Calculated properties

## hexagonal GeSn in #194
PET-MAD-S 1.6 (machine-learned potential) results
conventional cell volume: 98.17 Å³
number of formula units Z: 2

## hexagonal Li3P in #194
PET-OMat-S+D3(BJ) (machine-learned potential) results
unit cell volume: 107.6 Å³
number of formula units Z: 2